Compound; Space group; Method; Result
ScZr3N4; Pm-3m; r2SCAN+rVV10; "cell volume (Z = 1) 94.48 Å³; volume per atom 11.81 Å³"
cesium hexabromoselenate(IV) (Cs2SeBr6); Fm-3m, no. 225; PET-OMAD-S (machine-learned potential); "cell volume 1215 Å³; number of formula units Z 4"
BaSr3Pd; I4mm; PBEsol; "unit cell volume 448.1 Å³; number of atoms in the cell 10"
tetragonal AGS; -; HSE06; "unit cell volume 347.4 Å³; number of atoms in the cell 16; volume per atom 21.71 Å³"
Bi2LaLiCs2; P3m1, no. 156; r²SCAN; "cell volume 307.6 Å³; number of atoms in the cell 6; volume per atom 51.27 Å³"
GaLiGe; F-43m, no. 216; LDA; unit-cell volume (12 atoms) 204.6 Å³
MnBi3Se6; R3, no. 146; r2SCAN+rVV10; "unit cell volume (hexagonal axes) 837.6 Å³; number of formula units Z 3"
ordered Sn0.2Si0.8; I41/amd, no. 141; PET-MAD-S 1.6 (machine-learned potential); "volume of the unit cell 455.8 Å³; number of atoms in the cell 20"
LiSrSF; P4/nmm, no. 129; PET-MAD-S 1.6 (machine-learned potential); "unit cell volume (8 atoms) 140.2 Å³; volume per atom 17.52 Å³"
Mn3Sb2O4Br4; Cmce; r2SCAN+U+rVV10; "unit-cell volume 1180 Å³; number of atoms in the cell 52"
corundum-type indium sesquioxide; R-3c, no. 167; PBE; unit cell volume (hexagonal axes, 30 atoms) 397.3 Å³
Cr7Te8; C2/m, no. 12; r²SCAN; volume of the conventional unit cell (Z = 2) 732.0 Å³